Calculated properties

We ran PET-OMat-S (machine-learned potential) on LaCd3Al2 [P6/mmm] and found that its single-crystal elastic constant C44 is 24.67 GPa, its VRH Poisson's ratio is 0.337, its polycrystalline longitudinal sound velocity is 3.616 km/s, its isotropic aggregate V$_S$ is 1.794 km/s and its Debye temperature from elastic constants is 210.4 K.
When cubic Co$_2$ZnSn [No. 225] (+2.4% biaxial strain in the (110) plane) is calculated with optB88-vdW, the DOS within ~0.2 eV of E$_F$ is 0.676 states/eV per atom, the average Fermi velocity is 3.073 10⁵ m/s, the DOS spin polarization near E$_F$ is 32.06 % and the maximum spin magnetic moment on a single atom is 0.250 μB.
When rhombohedral B$_6$TeO$_{12}$ [No. 148] is calculated with HSE06, the calculated VBM–CBM gap is 6.0 eV.
When monoclinic Cs$_2$Tl$_2$PtO$_6$ [No. 12] is calculated with r2SCAN, the electron occupation of the 5p subshell per cesium atom is 5.9, the normalized first moment of the occupied Cs 5p projected density of states about the VBM is -8.13 eV, the electron occupation of the 6s subshell per thallium atom is 0.9, the normalized first moment of the occupied Tl 6s projected density of states about the VBM is -5.11 eV, the electron occupation of the 6p subshell per thallium atom is 0.7 and the normalized first moment of the occupied Tl 6p projected density of states about the VBM is -3.37 eV.
When Mn2Fe3Nb(PO4)6 [R3] is calculated with HSE06, the size of the largest magnetic moment inside any manganese atomic sphere is 4.36 μB and the size of the largest magnetic moment inside any iron atomic sphere is 4.07 μB.
We ran r2SCAN on cubic TaNi$_4$Ag [No. 216] and found that its real part ε$_1$ of the complex permittivity for 633 nm light is -7.8 and its Im(ε) at 633 nm is 22.
When tetragonal Au$_5$Bi$_4$ [No. 139] is calculated with r2SCAN, the N(E$_F$) with SOC is 0.39 per eV per atom.
When MgNbPd2 [P4/mmm] is calculated with r2SCAN, the bandwidth of hyperbolic dispersion is 0.00 eV and the mean imaginary dielectric constant ε₂ due to interband transitions at wavelengths of 800 to 2500 nm is 43.
We ran r2SCAN+rVV10 on monoclinic BaP$_2$ [No. 14] and found that its modulus of rigidity (G) is 24.0 GPa, its modulus of elasticity is 60.4 GPa, its transverse contraction ratio is 0.26, its theoretical density is 4.14 g/cm³, its hydrostatic bulk modulus is 41.3 GPa and its universal anisotropy index A^U is 0.36.
We ran HSE06 on the tetragonal Fe$_3$Co$_2$Ni$_3$ (110) surface [No. 99] (8.6 Å film) and found that its net magnetization is 1.9 μB/atom.
We ran r2SCAN on orthorhombic VPd$_5$Cu$_4$ [No. 51] and found that its V 3d partial density of states at the Fermi level per eV per V atom is 1.51, its Pd 4d partial density of states at the Fermi level per eV per Pd atom is 0.28 and its Cu 3d partial density of states at the Fermi level per eV per Cu atom is 0.16.
When the (100) surface plane of ordered Ba0.75Ca0.25O [Amm2, #38] (terminated by Ba2O2 over BaCaO2, from the bulk band edges) is calculated with r2SCAN, the surface electron affinity χ is -0.1 eV.